| Crystal | Symmetry | System | Functional | Remark | Result | lab value |
|---|---|---|---|---|---|---|
| AuNiBi2(10-10) surface | P-3m1 | 3.8 Å slab | SevenNet-l3i5 (machine-learned potential) | - | surface energy 0.29 J m⁻² | - |
| Ti3V | Fm-3m | - | r2SCAN | - | formation energy from the elements -0.01 eV atom⁻¹ | - |
| ordered In0.75Ga0.25Te | I-42m | - | r2SCAN+rVV10 | - | net spin moment 0.00 μB/atom | - |
| Ba4Mn3HfO12 | R-3m | at 600 kelvin | r2SCAN+U | - | phonon thermal conductivity in the a direction inside one 100 nm grain 2.3 W/mK; κL along b in a single 100 nm grain 2.3 W/mK; intragrain lattice thermal conductivity along c for a grain size of 100 nm 2.5 W/mK | - |
| F-terminated diamond(110) contacted by K | - | - | r2SCAN with HSE06 band edges | this method failed its lab check | n-type Schottky barrier height 0.48 eV; p-type Schottky barrier height 4.82 eV | - |
| Ba2NiScPO3 | P4/nmm | neutral oxygen-site vacancy, O-rich chemical potentials | r2SCAN | - | formation energy E_f 6.05 eV | - |
| ScHfTaO6 | P-31c | (0001)-plane biaxial strain: -1.5% | PBEsol | - | V/N 11.8 Å³ per atom | - |
| pyrite-type GeN2(110) surface | - | 5.0 Å slab | PET-OMat-S (machine-learned potential) | - | surface energy 1.93 J m⁻² | - |
| K2Ag2Te3 | Cmcm | - | r2SCAN+rVV10 | - | optical dielectric constant (real part, 633 nm) 7.8; Im(ε) at 633 nm 2.4 | - |
| calcite (CaCO3) | - | O 1s level, reference: IrO2, in space group 136 | r2SCAN | - | core-level binding energy referenced to the VBM 530.00 eV; core-level binding energy shift 0.00 eV; initial-state CLS -2.98 eV; core-level shift due to final-state effects 2.98 eV | - |
| Rb2VBr2Cl4 | I4/mmm | - | r2SCAN+U+rVV10 | - | ab-plane effective electron mass 2.1 m₀; conduction-band effective mass along c 6.7 m₀ | - |
| Ti4NiC2 | Cmcm | - | r2SCAN | - | Ni-site Vzz -6.82 ×10²¹ V/m²; EFG asymmetry parameter η at the Ni site 0.18; size of the Ni NMR quadrupolar coupling CQ 26.7 MHz; frequency of the uppermost Ni NQR line 13.4 MHz; C-site Vzz -0.24 ×10²¹ V/m²; EFG asymmetry parameter η at the C site 0.82 | - |
| avogadrite (KBF4) | Pnma | - | r2SCAN | - | elastic stiffness constant C44 5.2 GPa; elastic stiffness constant C55 14.1 GPa; elastic stiffness constant C66 11.8 GPa | - |
| wurtzite CdSe | P63mc | +2.4% uniaxial strain along [1-100] | PBEsol | - | calculated VBM–CBM gap 0.48 eV | CdSe (P63mc): band gap = 1.75 eV (n-type) |
| Ru2B3 | P63/mmc | - | r2SCAN with spin–orbit coupling | The undoped crystal's own electrons and holes change the coefficient by 10 μV/K or more up to 10²¹ per cm³ at 300 K, up to 10²¹ at 600 K and up to 10²¹ at 900 K, and the second set's often at heavier doping and lower temperature too. Those values hang on the overlap, and on giving electrons and holes the same relaxation time. r2SCAN can close a real gap | intrinsic thermopower at room temperature 2 μV/K | - |
| Li4BeH6 | Cc | - | r2SCAN | - | calculated smallest valence-to-conduction band separation at the same k-point 5.33 eV | - |
| 1T-CrTe2 | P-3m1 | neutral H interstitial, 27-atom cell | rev-vdW-DF2 | - | density of states within about 0.4 eV of the Fermi energy 0.504 states/eV per atom; near-EF spin polarization 45.62 %; highest spin moment of any atom 2.691 μB | - |
| C9H16N2O3 | P-1 | - | r2SCAN+rVV10 | - | hull distance 112 meV/atom; atomisation energy per atom 4.52 eV atom⁻¹; density 1.39 g/cm³ | - |
| LuCuOS | P4/nmm | - | r2SCAN | - | V/N 14.6 Å³ per atom | - |
| Ta2SeS2 | P21/m | - | r2SCAN | - | mean imaginary part of the interband dielectric function from 800 to 2500 nm 15 | - |
| Cd3(AsO4)2 | P21/c | hydrogen in an interstitial position, at the defect's most favorable μ limit | r2SCAN with HSE06 band edges | - | defect formation energy E^f for a mid-gap Fermi level -0.51 eV | - |
| CdI2-type FeBr2 | P-3m1 | up-up-down spin configuration | LDA | - | density of states within about 0.4 eV of the Fermi energy 1.175 states/eV per atom; near-EF spin polarization -23.38 %; highest spin moment of any atom 3.264 μB; total energy with respect to the ferromagnetically initialised state 97.73 meV per Fe atom | FeBr2 (hexagonal, P-3m1): ordered moment = 4.4 μB (for Fe, neutron diffraction) |
| K2UO4 | I4/mmm | interstitial U, in the growth that favours it most | r2SCAN with HSE06 band edges | further charges may be stable | defect formation energy of the 0 charge state for EF at the valence band edge 3.82 eV | - |
| LuAl(BO3)2 | R-3 | - | r2SCAN shifted to the HSE06 gap | - | n∞ 1.75; clamped-ion dielectric permittivity ε(∞) 3.06; refractive index at 589 nm 1.76; zero-frequency electronic birefringence Δn(0) 0.055; Δn at 589 nm 0.057; Abbe's number 76 | - |